| crystal | symmetry | case | method | remark | result |
|---|---|---|---|---|---|
| ordered GaSe$_{0.75}$S$_{0.25}$ | #186 | -2.4% biaxial strain in the (0001) plane | r²SCAN+D3(BJ) | - | lowest zone-centre optic mode frequency (negative when imaginary) 12.19 cm^-1 |
| HfRhPtAl | I-4m2 | - | PET-OMat-S (machine-learned potential) | - | lowest zone-centre optic mode frequency (negative when imaginary) 92.95 cm^-1 |
| Ba$_{2}$MgTeO$_{6}$ | #225 | - | PBEsol | - | lowest zone-centre optic mode frequency (negative when imaginary) 122.7 cm^-1 |
| SrMgSb | I4/mmm | at 8 GPa | PBEsol+D3 | - | lowest zone-centre optic mode frequency (negative when imaginary) 70.09 cm^-1 |
| NaAgHgGeSSe$_{3}$ | #1 | -2% biaxial strain in the (010) plane | PET-OMat-S (machine-learned potential) | - | lowest zone-centre optic mode frequency (negative when imaginary) 25.66 cm^-1 |
| CuC$_{4}$N$_{2}$H$_{4}$Cl$_{2}$ | #12 | at 1.5 GPa | HSE06+D3(BJ) | - | lowest zone-centre optic mode frequency (negative when imaginary) 104.3 cm^-1 |
| MgNbVO2F8 | Cm | +3.6% uniaxial strain along [100] | MACE-MPA-0+D3(BJ) (machine-learned potential) | - | lowest zone-centre optic mode frequency (negative when imaginary) 55.91 cm^-1 |
| ZrS2 | P63mc | +3% uniaxial strain along [11-20] | LDA | - | lowest zone-centre optic mode frequency (negative when imaginary) 21.91 cm^-1 |
| Sr$_{2}$RuGa | #160 | +0.75% biaxial strain in the (0001) plane | PBEsol | - | lowest zone-centre optic mode frequency (negative when imaginary) 74.08 cm^-1 |
| cadmium orthostannate | #12 | - | PET-OMAD-S (machine-learned potential) | - | lowest zone-centre optic mode frequency (negative when imaginary) 71.65 cm^-1; average κ$_{L}$ at room temperature 5.488 W/mK; average lattice thermal conductivity of the isotopically pure crystal at room temperature 5.542 W/mK |
| AuZn$_{2}$AlTe$_{4}$ | #121 | on the lattice of AgZn2AlTe4 | rev-vdW-DF2 | doubtful: the pseudopotential, basis or grid may have caused an error | lowest zone-centre optic mode frequency (negative when imaginary) -28.68 cm^-1 |
| NaTaOCl$_{4}$ | #5 | - | HSE06+D3(BJ) | - | lowest zone-centre optic mode frequency (negative when imaginary) 19.64 cm^-1 |
| PdSe$_{2}$I$_{6}$ | #2 | at 4 GPa | PET-MAD-S 1.6+D3(BJ) (machine-learned potential) | - | lowest zone-centre optic mode frequency (negative when imaginary) 33.99 cm^-1 |
| Mg$_{2}$CdHgTe$_{4}$ | #156 | -1% biaxial strain in the (0001) plane | HSE06 | - | lowest zone-centre optic mode frequency (negative when imaginary) 23.07 cm^-1 |
| MgIn$_{2}$ | #139 | +4.5% uniaxial strain along [110], other dimensions held | vdW-DF-cx | - | lowest zone-centre optic mode frequency (negative when imaginary) 40.92 cm^-1 |
| Mo$_{6}$IrPt | #123 | - | PET-MAD-S 1.6 (machine-learned potential) | - | lowest zone-centre optic mode frequency (negative when imaginary) 89.61 cm^-1 |
| Ba$_{2}$RuAlO$_{6}$ | #225 | +3% shear strain between [110] and [001] | r2SCAN | not the ground state | lowest zone-centre optic mode frequency (negative when imaginary) 136.1 cm^-1 |
| HfAuCu4 | F-43m | at 2 GPa | PET-OMat-S (machine-learned potential) | - | lowest zone-centre optic mode frequency (negative when imaginary) 102.5 cm^-1 |
| Sn5Si10C | P3m1 | - | MACE-MPA-0 (machine-learned potential) | - | lowest zone-centre optic mode frequency (negative when imaginary) 27.11 cm^-1 |
| alpha-titanium | #194 | -1.2% biaxial strain in the (10-10) plane | PET-MAD-S 1.6 (machine-learned potential) | - | lowest zone-centre optic mode frequency (negative when imaginary) 110.3 cm^-1 |
| scheelite-type ScVO4 | I41/a | -1.5% biaxial strain in the (001) plane | PBEsol | - | lowest zone-centre optic mode frequency (negative when imaginary) 168.6 cm^-1; average ε$_{∞}$ 6.125; static refractive index n(0) averaged over directions 2.475; extraordinary minus ordinary refractive index -0.173 |
| Ba$_{2}$Sr$_{2}$Mg$_{4}$Si$_{3}$Ge | #107 | - | r2SCAN | - | lowest zone-centre optic mode frequency (negative when imaginary) 77.63 cm^-1 |
| Mg$_{2}$Hg$_{5}$S$_{7}$ | #160 | - | HSE06 | - | lowest zone-centre optic mode frequency (negative when imaginary) 17.73 cm^-1 |
| WPtAgAl | #216 | - | HSE06 | - | lowest zone-centre optic mode frequency (negative when imaginary) 93.23 cm^-1 |
| HgZn$_{3}$Se$_{2}$Te$_{2}$ | #156 | - | N12 | - | lowest zone-centre optic mode frequency (negative when imaginary) 23.53 cm^-1 |
| gamma-indium monoselenide | - | +1.12% shear strain between [1-100] and [11-20] | rVV10 | - | lowest zone-centre optic mode frequency (negative when imaginary) 37.60 cm^-1 |
| Hf$_{3}$TaCN$_{3}$ | #221 | - | SOGGA | - | lowest zone-centre optic mode frequency (negative when imaginary) 132.8 cm^-1 |
| RbBTiO$_{4}$ | #216 | - | PET-OMat-S (machine-learned potential) | - | lowest zone-centre optic mode frequency (negative when imaginary) 76.92 cm^-1; average κ$_{L}$ at room temperature 4.114 W/mK; average lattice thermal conductivity of the isotopically pure crystal at room temperature 4.134 W/mK |
| NiAs-type titanium monoselenide | - | -1% biaxial strain in the (11-20) plane | r2SCAN | - | lowest zone-centre optic mode frequency (negative when imaginary) 173.1 cm^-1 |
| CaGa$_{2}$P$_{2}$O$_{7}$ | #155 | on the lattice of CaGa2As2O7 | r2SCAN | - | lowest zone-centre optic mode frequency (negative when imaginary) 45.23 cm^-1 |
| MoAu$_{6}$Al | #123 | - | PBEsol | not the ground state | lowest zone-centre optic mode frequency (negative when imaginary) 40.87 cm^-1 |
| HfMo$_{4}$Se$_{10}$ | #164 | - | rVV10 | - | lowest zone-centre optic mode frequency (negative when imaginary) 15.37 cm^-1 |